2H-NbSe2 / vdW-DF3-opt2 (remark: doubtful: a label or description may not fit the structure that was computed) / unit cell volume (Z = 2): 132.1 Å³
HfZrC2 [P4/mmm] / PET-OMAD-S (machine-learned potential) / unit cell volume: 49.94 Å³ / number of formula units Z: 1 / volume per atom: 12.48 Å³
AsNaSe2 [Cc] / r²SCAN+rVV10 / unit cell volume (16 atoms): 412.0 Å³
Mn4Se3S [P-43m] / GAM (remark: not the ground state) / unit cell volume: 213.9 Å³ / number of formula units Z: 1
AlCNb3 [Pm-3m] / PET-OMat-S (machine-learned potential) / unit cell volume (5 atoms): 79.96 Å³
Si5Sn [Imm2] / GFN1-xTB (tight binding) / unit cell volume: 279.1 Å³ / number of atoms in the cell: 12
CuFSbSr [P4/nmm] / PET-MAD-S 1.6 (machine-learned potential) / unit cell volume: 164.6 Å³ / number of atoms in the cell: 8
BiC2La6Sb [Fm-3m] / DFT (r2SCAN) / unit cell volume: 1129 Å³ / number of atoms in the cell: 40 / volume per atom: 28.23 Å³